Computed values

| compound | symmetry | theory | maximum Brillouin figure of merit n⁷p²/(ρv) [10⁻⁹ m² s/kg] | pressure derivative of the average refractive index (dn/dP) [10⁻³ per GPa] | largest stress-optical coefficient [per TPa] | maximum acousto-optical figure of merit n⁶p²/(ρv³) for longitudinal sound waves [10⁻¹⁵ s³/kg] |
|---|---|---|---|---|---|---|
| SrAgTeF | P4/nmm, no. 129 | r2SCAN+rVV10 | 233 | 5.26 | 17.79 | 4.05 |
| Li5NCl2 | R-3m | r2SCAN+rVV10 | 81.6 | 5.44 | 7.3 | 1.29 |
| CsAuO | I4/mmm, no. 139 | r2SCAN+rVV10 | 369.9 | 29.04 | 24.8 | 56.37 |
| La2OSeF2 | R-3m, no. 166 | r2SCAN+rVV10 | 98.0 | 2.65 | 8.22 | 2.46 |
| Rb2NaAlSb2 | Ibam | r2SCAN+rVV10 | 122.6 | -1.54 | 28.78 | 19.2 |
| Ba2AsCl | I4_1/amd, no. 141 | r2SCAN+rVV10 | 3109 | 65.16 | 35.73 | 263.44 |
| olivine-type sodium tetrachlorozincate | - | r2SCAN+rVV10 | 141.8 | 19.38 | 3.8 | 9.29 |